First-principles data

| compound | symmetry | functional | result |
|---|---|---|---|
| Ti6Ga2O | Fm-3m | HSE06 hybrid DFT | unit cell volume 526.7 Å³; number of formula units Z 4 |
| ZnPbSb2 | I-42d, no. 122 | HSE06 hybrid DFT | unit cell volume 529.5 Å³; number of formula units Z 4 |
| KAgMg2F6 | I-42m, no. 121 | r2SCAN meta-GGA | unit cell volume (20 atoms) 245.0 Å³ |
| Hf2SiGe | Pmmm | rev-vdW-DF2 | unit cell volume 73.53 Å³; number of formula units Z 1 |